Simulation summary

At the r2SCAN with HSE06 band edges level, As substituting for Si in alpha-quartz O$_{2}$Si shows a zero-phonon transition energy for hole capture by the q = 0 defect of 4.21 eV, a d$_{FC}$ (hole capture, initial charge state 0) of 2.44 eV, an avg. phonon energy (h⁺ capture at q = 0) of 62 meV, a lower limit of the Huang-Rhys parameter for hole capture at q = 0 of 39.1, a classical hole capture barrier (q = 0) of 0.32 eV and a vertical emission energy for radiative hole capture by the 0 state of 1.77 eV. At the DFT-r2SCAN level, C$_{13}$Ta$_{15}$ (space group Immm) shows a magnetic moment of 0.00 μB per atom. At the r2SCAN+rVV10 level, the 121Sb Mössbauer resonance in AlBa$_{2}$SbSe$_{5}$ (space group Cmc2$_{1}$) shows an isomeric shift of Sb referred to InSb of -7.48 mm/s, a nuclear quadrupole coupling constant of antimony of 5.89 mm/s, a V$_{zz}$ at the Sb nucleus of -13.4 ×10²¹ V/m² and an electric field gradient asymmetry η at the antimony nucleus of 0.02. At the r2SCAN+rVV10 with HSE06 band edges level, the L12 HfIr$_{3}$(100)/tetragonal Cu$_{2}$CdSnS$_{4}$(001) interface (remark: this method failed a lab check: a barrier's change between two metals on one substrate) shows an n-type Schottky barrier height of 0.36 eV and a p-type Schottky barrier height of 0.71 eV. According to DFT-PBEsol, a sheet of ScAlCl6 (+3% biaxial strain in its plane) has a strain-induced change in total energy of 8.621 meV per atom and a mean in-plane 2D stress (positive = tensile) of 1.098 N/m. According to r2SCAN+rVV10, BiInS$_{3}$ (space group Pnma) has a bulk modulus B$_{0}$ of 44 GPa. According to r2SCAN+U, CrF$_{5}$Zn (space group C2/c) has a theoretical density of 4.19 g/cm3 and an E$_{compound}$ − E$_{competing}$ phases of 58 meV per atom. According to DFT-r2SCAN, B$_{2}$GdO$_{6}$Rb$_{3}$ (space group P$\bar{3}$m1) has a Pugh's ratio B/G of 2.61, a longitudinal speed of sound of 4.07 km s⁻¹, a transverse speed of sound of 2.05 km s⁻¹, a mean sound velocity v$_{m}$ of 2.29 km s⁻¹, a θ$_{Debye}$ of 269 K and a minimum lattice thermal conductivity of 0.70 W/m-K.